r2SCANh predicts that GaV3O8 in Cm, #8 has a conventional cell volume (Z = 2) of 270.4 Å³. DFT (PBE) predicts that Au5Tm2 in C2/m, #12 has a unit cell volume (14 atoms) of 280.7 Å³. SOGGA predicts that Rh5RuMoTa in Amm2, #38 has a unit cell volume of 222.0 Å³ and a number of formula units Z of 2. r2SCAN meta-GGA gives TaVPt6 in P4/mmm a unit-cell volume (Z = 1) of 122.6 Å³. DFT (PBEsol) predicts that AlBiN2 in P4/mmm, #123 has a volume of the conventional unit cell (Z = 1) of 53.05 Å³. BLYP predicts that PtIrBa2Se6 in Fm-3m, #225 has a volume of the unit cell of 1140 Å³ and a number of atoms in the cell of 40. r2SCAN meta-GGA gives cubic ZnIn2S4 in Fd-3m a cell volume (Z = 8) of 1204 Å³ and a volume per atom of 21.50 Å³. DFT-LDA gives K2TaNbO6 in Fm-3m a unit cell volume of 496.6 Å³, a number of formula units Z of 4 and a volume per atom of 12.42 Å³. r2SCAN meta-GGA gives Rh4Pt3Cu in C2/m a conventional cell volume (16 atoms) of 225.3 Å³. DFT (PBEsol) gives ZnSiS3 in Cc a unit cell volume of 405.8 Å³, a number of formula units Z of 4 and a volume per atom of 20.29 Å³. rigid-ion Morse (force field) predicts that Mg2SiO4 in I-42d, #122 has a unit-cell volume of 325.1 Å³ and a number of atoms in the cell of 28. DFT (PBE) gives FeMn2O3 in P2/m, #10 a conventional cell volume (12 atoms) of 126.5 Å³. PBE+D3(BJ) gives GaInSe2 in P6_3mc, #186 a volume of the unit cell of 214.7 Å³, a number of formula units Z of 2 and a volume per atom of 26.83 Å³. DFT (PBEsol) gives BeCu in R-3m, #166 a cell volume (hexagonal axes, Z = 9) of 171.7 Å³. DFT (PBEsol) predicts that Ba2SrCaO4 in P4/mmm has a cell volume V (8 atoms) of 146.3 Å³ and a volume per atom of 18.29 Å³. r2SCAN meta-GGA predicts that RhUSi5 in P4/mmm, #123 has a volume of the conventional unit cell (Z = 1) of 110.2 Å³. DFT (PBEsol) predicts that CuTa in R-3m, #166 has a conventional cell volume (hexagonal axes) of 89.69 Å³ and a number of formula units Z of 3. PET-MAD-S 1.6 (machine-learned potential) gives GaAlCu2SSe3 in P1, #1 a unit cell volume of 166.9 Å³, a number of formula units Z of 1 and a volume per atom of 20.86 Å³. r2SCAN meta-GGA predicts that Na2B5C2N3 in C2221 has a volume of the unit cell of 522.2 Å³ and a number of formula units Z of 4. PET-OMat-S (machine-learned potential) gives Ni2SrGe2 in I4/mmm, #139 a volume of the conventional unit cell (Z = 2) of 180.8 Å³ and a volume per atom of 18.08 Å³. r2SCAN meta-GGA predicts that ZnAl5 in P-6m2, #187 has a volume of the conventional unit cell (Z = 1) of 94.82 Å³. vdW-DF3-opt2 gives MoSSe in Pmn2_1, #31 a unit-cell volume of 233.3 Å³, a number of formula units Z of 4 and a volume per atom of 19.44 Å³. optB86b-vdW gives Rh2GeSb in Pmc2_1, #26 a unit cell volume (Z = 2) of 136.7 Å³. r2SCAN meta-GGA predicts that Al9Ni4Ho11 in Cmmm, #65 has a unit-cell volume of 1006 Å³, a number of formula units Z of 2 and a volume per atom of 20.95 Å³. HSE06 hybrid DFT predicts that CdBeSe2 in I-42d, #122 has a conventional cell volume (16 atoms) of 354.0 Å³ and a volume per atom of 22.13 Å³. DFT-LDA gives orthorhombic TiLiPO5 a volume of the unit cell of 328.5 Å³, a number of formula units Z of 4 and a volume per atom of 10.27 Å³. HSE06 hybrid DFT predicts that β-Li3N in P6_3/mmc, #194 has a unit cell volume (Z = 2) of 66.52 Å³. r2SCAN+rVV10 predicts that Hg2LiRbBr6 in P1, #1 has a conventional cell volume (10 atoms) of 309.6 Å³. SG4 predicts that delta-WN has a cell volume of 20.15 Å³ and a number of atoms in the cell of 2. PET-OMat-S (machine-learned potential) gives Nb2TaHfN4 in P2/m, #10 a volume of the conventional unit cell of 89.28 Å³ and a number of atoms in the cell of 8. DFT-LDA gives CaTlInBr4 in Cm a conventional cell volume (14 atoms) of 435.7 Å³. r2SCAN meta-GGA predicts that PtAgO2 in C2/m has a unit cell volume (16 atoms) of 210.5 Å³.